Calculated properties

r2SCAN+U run on MgPdV2O6 [P1] (remark: the magnetic order is undecided) finished: largest atomic magnetic moment = 0.67 μB, magnetization = 0.00 T, abs(P(EF)) = 0.00 %